{"formula": "Ca2BeN2", "sg": "C2/m", "xc": "r2SCAN", "unit cell volume (Z = 4) [Å³]": 288.8}
{"formula": "InHf₂GeTe₂", "sg": "P6₃/mmc", "xc": "r²SCAN+rVV10", "unit cell volume [Å³]": 304.2, "number of formula units Z": 2}
{"formula": "zinc tin antimonide (ZnSnSb₂)", "sg": "P4̄m2", "xc": "MACE-MPA-0 (machine-learned potential)", "remark": "doubtful: it relaxed to a cell whose proportions differ from the given one's by over 8%", "unit cell volume [Å³]": 117.8, "number of atoms in the cell": 4}
{"formula": "ordered Hf₀.₅Ti₀.₅O₂", "sg": "P4/nbm", "xc": "WC", "unit cell volume [Å³]": 123.4, "number of atoms in the cell": 12, "volume per atom [Å³]": 10.29}
{"formula": "chalcostibite-type copper antimony diselenide", "xc": "r²SCAN+D4", "unit cell volume [Å³]": 376.5, "number of formula units Z": 4}
{"formula": "PZT 50/50 (Pb₂ZrTiO₆)", "sg": "Pmm2", "xc": "PBE", "unit cell volume (10 atoms) [Å³]": 143.4}
{"formula": "intermetallic BaSc₂Ag₃", "sg": "P4/mmm", "xc": "r²SCAN+SOC", "unit cell volume [Å³]": 141.1, "number of formula units Z": 1}
{"formula": "NaLiH2S2", "sg": "Pccm", "xc": "PET-OMat-S (machine-learned potential)", "unit cell volume [Å³]": 231.6, "number of formula units Z": 2, "volume per atom [Å³]": 19.30}
{"formula": "Rb₃WO₄F", "sg": "Imma", "xc": "r2SCAN", "unit cell volume [Å³]": 815.0, "number of formula units Z": 4}
{"formula": "intermetallic AuInSn₂", "sg": "P3̄m1", "xc": "PET-MAD-S 1.6 (machine-learned potential)", "unit cell volume [Å³]": 105.4, "number of formula units Z": 1}
{"formula": "Sn₅Se₂Te₃", "sg": "Immm", "xc": "PBEsol", "unit cell volume [Å³]": 583.5, "number of formula units Z": 2}
{"formula": "rubidium tetratitanate (Rb₂Ti₄O₉)", "sg": "C2/m", "xc": "r2SCAN", "unit cell volume [Å³]": 838.2, "number of formula units Z": 4}
{"formula": "tantalum vanadium nitride (TaV₂N₃)", "sg": "R32", "xc": "PBEsol", "unit cell volume (hexagonal axes) [Å³]": 165.4, "number of formula units Z": 3}
{"formula": "C16H6N4O4", "sg": "P21", "xc": "rVV10", "unit cell volume [Å³]": 633.7, "number of atoms in the cell": 60}
{"formula": "bismuth oxytelluride (Bi₂O₂Te)", "sg": "R3̄m", "xc": "PBE+D3(BJ)", "unit cell volume (hexagonal axes) [Å³]": 322.9, "number of atoms in the cell": 15, "volume per atom [Å³]": 21.53}
{"formula": "thallium scandium tantalum oxide (Tl₂ScTa₃O₁₀)", "sg": "Cm", "xc": "r2SCAN", "unit cell volume [Å³]": 494.4, "number of atoms in the cell": 32}
{"formula": "RbUO₃Cl", "sg": "P2₁/m", "xc": "MACE-MPA-0 (machine-learned potential)", "unit cell volume (Z = 2) [Å³]": 272.2}
{"formula": "TiWO5", "sg": "Pmn21", "xc": "PBE", "unit cell volume [Å³]": 189.5, "number of formula units Z": 2}
{"formula": "Sr₃Sc₂Cu₂O₅S₂", "sg": "I4/mmm", "xc": "r2SCAN", "unit cell volume (Z = 2) [Å³]": 429.2}
{"formula": "sodium hexachlorostannate (Na₂SnCl₆)", "sg": "P3̄1m", "xc": "r²SCAN+D3(BJ)-ATM", "unit cell volume [Å³]": 221.8, "number of formula units Z": 1}
{"formula": "Cu₃O₂(SeO₄)", "sg": "Cmc2₁", "xc": "r2SCAN", "unit cell volume (Z = 4) [Å³]": 469.2}
{"formula": "ordered Mg₀.₂Zn₀.₈O", "sg": "I4̄", "xc": "LDA", "unit cell volume [Å³]": 228.2, "number of atoms in the cell": 20}
{"formula": "intermetallic TaW₂", "sg": "Fd3̄m", "xc": "PBE", "unit cell volume (Z = 8) [Å³]": 420.2}
{"formula": "intermetallic V₂Ir₃Sn", "sg": "P4/mmm", "xc": "r2SCAN", "unit cell volume (6 atoms) [Å³]": 88.56}